DFT-r2SCAN run on LaAu3Al2 in Cmcm finished: elastic stiffness C11 = 119 GPa, elastic stiffness C12 = 85.9 GPa, elastic stiffness C13 = 76.5 GPa, elastic stiffness C22 = 121 GPa, elastic stiffness C23 = 70.1 GPa, elastic stiffness C33 = 162 GPa
DFT-r2SCAN run on Ta3In2Se6 in #155 finished: elastic stiffness C11 = 126 GPa, elastic stiffness C12 = 30.8 GPa, elastic stiffness C13 = 6.3 GPa, elastic stiffness C33 = 19.3 GPa, elastic stiffness C44 = 13.3 GPa, elastic stiffness C14 = 0.2 GPa
DFT-r2SCAN run on Mg2LaH7 in #92 finished: elastic stiffness C11 = 129 GPa, elastic stiffness C12 = 44.3 GPa, elastic stiffness C13 = 35.1 GPa, elastic stiffness C33 = 121 GPa, elastic stiffness C44 = 44.6 GPa, elastic stiffness C66 = 65.5 GPa
r²SCAN+rVV10 run on MgSb2S4 in #12 finished: elastic stiffness C11 = 43.9 GPa, elastic stiffness C12 = 19.0 GPa, elastic stiffness C13 = 8.0 GPa, elastic stiffness C22 = 88.4 GPa, elastic stiffness C23 = 16.2 GPa, elastic stiffness C33 = 41.5 GPa
DFT-r2SCAN run on Ru2ErP2 in #139 finished: elastic stiffness C11 = 351 GPa, elastic stiffness C12 = 137 GPa, elastic stiffness C13 = 105 GPa, elastic stiffness C33 = 286 GPa, elastic stiffness C44 = 95.0 GPa, elastic stiffness C66 = 158 GPa
r²SCAN+rVV10 run on CsCl4 in #14 finished: elastic stiffness C11 = 18.8 GPa, elastic stiffness C12 = 10.5 GPa, elastic stiffness C13 = 9.0 GPa, elastic stiffness C22 = 23.5 GPa, elastic stiffness C23 = 6.9 GPa, elastic stiffness C33 = 17.8 GPa
DFT-r2SCAN run on CaSr2Ba6 in #11 finished: elastic stiffness C11 = 20.9 GPa, elastic stiffness C12 = 2.7 GPa, elastic stiffness C13 = 8.9 GPa, elastic stiffness C22 = 21.0 GPa, elastic stiffness C23 = 2.1 GPa, elastic stiffness C33 = 20.7 GPa
DFT-r2SCAN run on PtY4 in #87 finished: elastic stiffness C11 = 71.3 GPa, elastic stiffness C12 = 40.1 GPa, elastic stiffness C13 = 36.7 GPa, elastic stiffness C33 = 124 GPa, elastic stiffness C44 = 30.8 GPa, elastic stiffness C66 = 30.3 GPa